Computed values

PET-OMat-S (machine-learned potential) predicts that PtRu2NiGe4 [No. 6] has an E_form of -0.29 eV per atom.
r²SCAN predicts that Nb4Cr2IrRh [No. 123] (superlattice, 2/2 stacking) has an E_form of -0.18 eV per atom.
r2SCAN+D4 predicts that BSe (boron monoselenide) [No. 160] has an E_form of -0.21 eV per atom.
r²SCAN gives WNi3In2 [No. 123] an E_form of 0.03 eV per atom.
HSE gives Nb4WMo [P-3m1] an E_form of -0.05 eV per atom.
r²SCAN gives CsPrMgCd2S5 [No. 156] an E_form of -1.48 eV per atom.
HSE predicts that MnZnF4 [Pnc2] (remark: not the ground state) has an E_form of -2.70 eV per atom.
HSEsol predicts that spinel nickel chromite [No. 227] has an E_form of -2.15 eV per atom. Experimentally, it has a formation enthalpy of -1375.7 kJ/mol (cubic, 298 K).
HSE gives Na4BaBi2 [No. 166] an E_form of -0.64 eV per atom.
r²SCAN gives ScRh2P2 [No. 139] an E_form of -1.08 eV per atom.
LDA predicts that LiZrRhSn [F-43m] has an E_form of -0.83 eV per atom.
r²SCAN predicts that Hf13C8P3S3 [P3m1] has an E_form of -1.27 eV per atom.
r²SCAN gives LaNi2Bi2 [No. 129] an E_form of -0.43 eV per atom.
r²SCAN gives BaGd2O3 [No. 164] (remark: not the ground state) an E_form of -2.93 eV per atom.
r²SCAN gives Tb3Zn11 [No. 71] an E_form of -0.39 eV per atom.
r²SCAN gives Mg2AsPO7 [Cm] an E_form of -2.40 eV per atom.
GGA-PBEsol gives RbLi2ScP2 [No. 164] an E_form of -0.82 eV per atom.
r2SCAN+D4 gives Ce3Ga3Ge2O10S3 [No. 190] an E_form of -2.40 eV per atom.
r²SCAN predicts that Nb5Ta [P-62m] has an E_form of 0.31 eV per atom.
MS1 predicts that FePtAuCu [No. 119] has an E_form of -0.17 eV per atom.
r2SCANh predicts that Sr3NbO6 [P21/c] has an E_form of -2.89 eV per atom.
r2SCAN+rVV10 predicts that Cs2NaLiTe2 [No. 115] has an E_form of -1.24 eV per atom.
GGA-PBEsol gives CdHfTiO5 [No. 36] an E_form of -2.79 eV per atom.
r2SCAN+rVV10 gives LaAgZnAs2 [No. 10] an E_form of -0.83 eV per atom.
r2SCAN+rVV10 gives KCuSc2Se4 [No. 63] an E_form of -1.59 eV per atom.
r2SCAN+U gives Cr5O12 [No. 60] an E_form of -1.82 eV per atom. Experimentally, it has a formation enthalpy of -2935.1 kJ/mol (298 K).
r2SCAN+rVV10 gives rock-salt tin(II) sulfide [No. 225] an E_form of -0.43 eV per atom. When SnS (Pnma) is measured, the formation enthalpy is -100 kJ/mol, or -0.5182 eV/atom (298 K).
r2SCAN+rVV10 predicts that Cs2GeS3 [C2/m] has an E_form of -1.16 eV per atom.
MS0 predicts that CaGe2Si2 [No. 194] (remark: doubtful: it includes the strain energy of another functional's geometry) has an E_form of 0.04 eV per atom.
r2SCAN+rVV10 predicts that Hf4PdAg [No. 123] has an E_form of -0.31 eV per atom.
r²SCAN predicts that SrPbBr [No. 166] (remark: doubtful: it relaxed to a cell whose proportions differ from the given one's by over 8%) has an E_form of -1.49 eV per atom.
r²SCAN predicts that HoZr3Ir2 [No. 26] has an E_form of -0.80 eV per atom.